First-principles data

1. BaSr2Ge3O9 [P-1]: DFT (r2SCAN) single-crystal elastic constant C24 3.3 GPa, single-crystal elastic constant C25 0.5 GPa, single-crystal elastic constant C26 -3.6 GPa, single-crystal elastic constant C34 -0.5 GPa, single-crystal elastic constant C35 8.3 GPa, single-crystal elastic constant C36 0.6 GPa